* Ba2Pt2Zn in Immm: r2SCAN energy above hull 62 meV/atom, cohesive energy 4.12 eV/atom, states at Fermi level 0.59 per eV per atom, unenhanced Sommerfeld coefficient 7.00 mJ/(mol K²), density 9.32 g/cm³, formation energy with spin-orbit coupling -0.706 eV/atom
* orthorhombic Sm2TiO5: r2SCAN isochoric heat capacity (50 K) 24.0 J/(mol K), isochoric heat capacity (100 K) 65.6 J/(mol K), isochoric heat capacity (200 K) 125.6 J/(mol K), isochoric heat capacity (298 K) 156.0 J/(mol K), isochoric heat capacity (600 K) 186.4 J/(mol K), isochoric heat capacity (1000 K) 194.4 J/(mol K)
* Rb2YPuO6 in Fm-3m: r2SCAN isochoric heat capacity (50 K) 49 J/(mol K), isochoric heat capacity (100 K) 114 J/(mol K), isochoric heat capacity (200 K) 183 J/(mol K), isochoric heat capacity (298 K) 212 J/(mol K), isochoric heat capacity (600 K) 238 J/(mol K), isochoric heat capacity (1000 K) 245 J/(mol K)
* Zr6Fe2Pd in Immm: r2SCAN energy above hull 124 meV/atom, cohesive energy 5.39 eV/atom, states at Fermi level 0.91 per eV per atom, unenhanced Sommerfeld coefficient 19.26 mJ/(mol K²), density 7.23 g/cm³
* HfTi3CN3 in Pm-3m: PBEsol lowest optical phonon at the zone centre (negative if imaginary) 203.0 cm⁻¹, mean linear thermal expansion coefficient at 300 K 6.282 10⁻⁶/K, mean Grüneisen parameter at 300 K 1.773, heat capacity at constant pressure at 300 K 150.08 J/(mol K), entropy at 298.15 K 126.32 J/(mol K)
* TaMnSi2 in Immm: r2SCAN energy above hull 20 meV/atom, cohesive energy 5.58 eV/atom, states at Fermi level 0.36 per eV per atom, unenhanced Sommerfeld coefficient 3.44 mJ/(mol K²), density 9.13 g/cm³, formation energy with spin-orbit coupling -0.452 eV/atom
* Rb4U3Se10 in I4/mmm: r2SCAN+rVV10 energy above hull 46 meV/atom, cohesive energy 4.22 eV/atom, states at Fermi level 0.36 per eV per atom, unenhanced Sommerfeld coefficient 14.4 mJ/(mol K²), density 5.37 g/cm³, formation energy with spin-orbit coupling -1.390 eV/atom
* Ir6ZnGa5 in Immm: r2SCAN, harmonic ratio of the lowest phonon gap's upper edge to its lower (1 if there is no gap) by r2SCAN 1, zero-point energy by r2SCAN 28.8 meV per atom, vibrational entropy at 298 K by r2SCAN 416 J/(mol K)
* TiNbCo5Al in Pmm2: PBEsol+DMFT electronic heat capacity coefficient γ 22.280 mJ/(mol K²)
* FePt9Sn2 in P4/mmm: r2SCAN energy above hull 7 meV/atom, cohesive energy 5.55 eV/atom, states at Fermi level 0.44 per eV per atom, unenhanced Sommerfeld coefficient 12.4 mJ/(mol K²), density 17.99 g/cm³, formation energy with spin-orbit coupling -0.321 eV/atom
* Sc4TiCd5 in P4/mmm, (110) biaxial strain, ε∥ = +1%, ε⊥ = 0: PBEsol+DMFT electronic heat capacity coefficient γ 29.43 mJ/(mol K²)
* La5Ag2Zn in I4/mcm: r2SCAN energy above hull 36 meV/atom, cohesive energy 3.55 eV/atom, states at Fermi level 1.18 per eV per atom, unenhanced Sommerfeld coefficient 22.16 mJ/(mol K²), density 6.88 g/cm³